Calculated properties

Crystal & Space group & Case & Theory & Remark & Result \\
\hline
Sr$_3$Cu$_2$In$_7$ & R-3m, no. 166 & - & r2SCAN meta-GGA & - & electrons per atom (filled shells, Cu 3d) 9.8; band centre from the Fermi level (filled shells, Cu 3d) -3.07 eV; electrons per atom (filled shells, In 5s) 1.2; band centre from the Fermi level (filled shells, In 5s) -5.47 eV; electrons per atom (filled shells, In 5p) 2.5; band centre from the Fermi level (filled shells, In 5p) -2.67 eV \\
GdIrZn$_4$ & F-43m, no. 216 & - & r2SCAN meta-GGA & - & nearest neighbours (Zn–Zn) 2.52 Å; nearest neighbours (Gd–Zn) 2.98 Å; nearest neighbours (Ir–Zn) 2.98 Å \\
ScSb$_3$Se$_6$ & R-3m, no. 166 & under biaxial strain of -0.5% in the (0001) plane & rev-vdW-DF2 & - & volume 26.4 Å³/atom \\
CuP$_2$Se & Pbca, no. 61 & - & r2SCAN+rVV10 & - & electron effective mass 0.64 m_e \\
CsPbCoH$_6$ & Cm, no. 8 & - & HSE06 hybrid DFT & - & computed band gap 2.82 eV \\
Fe$_6$Si$_2$B & P-62m, no. 189 & - & r2SCAN meta-GGA & - & mean phonon frequency (Fe) 222 cm-1; mean phonon frequency (Si) 337 cm-1; mean phonon frequency (B) 488 cm-1 \\
Ho2Pt & Pnma & - & r2SCAN meta-GGA & - & bulk modulus 78 GPa \\
K$_2$UPuN$_4$ & P2/m, no. 10 & - & r2SCAN shifted to the HSE06 gap & - & computed onset above band gap 0.14 eV; onset of direct absorption at 10 per μm 2.15 eV; direct absorption at 589 nm 6.8 per μm; efficiency of an ideal solar cell 0.5 μm thick by direct absorption 22.0 % \\
Ca2PtSn & P21/m & - & r2SCAN meta-GGA & - & elastic constant (C46) 5.0 GPa \\
MoNi$_2$Al & P4/mmm, no. 123 & - & DFT (PBEsol) & - & density of states within about 0.2 eV of the Fermi level 0.852 states/eV per atom; shear modulus (Hill average) 98.78 GPa; Young's modulus (Hill average) 256.9 GPa; elastic constant C11 340.0 GPa; elastic constant C12 129.6 GPa; elastic constant C13 182.4 GPa \\
ZnO(000-1)–TiRh$_3$ interface & - & - & r2SCAN meta-GGA & - & interface energy -0.20 J/m² \\
Ti4CN3 & Pm-3m & dilute O solute on N's site & r2SCAN meta-GGA & with a chemical potential of -2.98 eV for the replaced atom & heat of solution from its element -4.74 eV \\